DFT results

N<sub>4</sub>VW<sub>3</sub> (Amm2, #38), keeping the TaW<sub>3</sub>N<sub>4</sub> lattice by PBEsol → total EPC strength λ 0.939, mean free path of electrons at 300 K 2.913 nm